Mn3Ga (I4/mmm): theory against experiment

Net moment
- calculated, r2SCAN: 0.865 μB/atom
- experiment: 0.26 μB (saturation moment per atom, D022)
- experiment: 0.1 μB (saturation moment per atom, D0_22)

Density
- calculated, r2SCAN: 6.76 g/cm³
- experiment: 7184 kg/m³, or 7.184 g/cm³ (tetragonal, 300 K, from X-ray cell)

Band gap
- calculated, r2SCAN: 0.00 eV
- experiment: 0 eV (tetragonal DO22, a metal, no gap)